{"formula": "Lu2HfIr3", "sg": "#123", "xc": "r²SCAN", "plasma frequency [eV]": 4.54, "root-mean-square Fermi velocity [×10⁵ m/s]": 6.12, "ρλ [×10⁻¹⁶ Ω m²]": 16.2, "ħω_p,min [eV]": 2.90, "maximum Drude plasma frequency [eV]": 6.70, "product of resistivity and electron mean free path along the most favourable axis [×10⁻¹⁶ Ω m²]": 8.40}
{"formula": "MgHf2Zr", "sg": "#99", "xc": "r²SCAN", "plasma frequency [eV]": 3.73, "root-mean-square Fermi velocity [×10⁵ m/s]": 3.50, "ρλ [×10⁻¹⁶ Ω m²]": 13.6, "ħω_p,min [eV]": 3.36, "maximum Drude plasma frequency [eV]": 3.91, "product of resistivity and electron mean free path along the most favourable axis [×10⁻¹⁶ Ω m²]": 11.9}
{"formula": "LiV4Ru5", "sg": "#123", "xc": "r²SCAN", "plasma frequency [eV]": 4.14, "root-mean-square Fermi velocity [×10⁵ m/s]": 3.74, "ρλ [×10⁻¹⁶ Ω m²]": 12.6, "ħω_p,min [eV]": 2.27, "maximum Drude plasma frequency [eV]": 4.81, "product of resistivity and electron mean free path along the most favourable axis [×10⁻¹⁶ Ω m²]": 9.25}
{"formula": "CaRhIrAs2", "sg": "I-4m2", "xc": "r²SCAN", "plasma frequency [eV]": 4.22, "root-mean-square Fermi velocity [×10⁵ m/s]": 5.92, "ρλ [×10⁻¹⁶ Ω m²]": 17.0, "ħω_p,min [eV]": 4.06, "maximum Drude plasma frequency [eV]": 4.51, "product of resistivity and electron mean free path along the most favourable axis [×10⁻¹⁶ Ω m²]": 15.5}
{"formula": "Y3Ga2Ge3", "sg": "#108", "xc": "r²SCAN", "plasma frequency [eV]": 2.86, "root-mean-square Fermi velocity [×10⁵ m/s]": 4.08, "ρλ [×10⁻¹⁶ Ω m²]": 26.2, "ħω_p,min [eV]": 2.49, "maximum Drude plasma frequency [eV]": 3.49, "product of resistivity and electron mean free path along the most favourable axis [×10⁻¹⁶ Ω m²]": 18.4}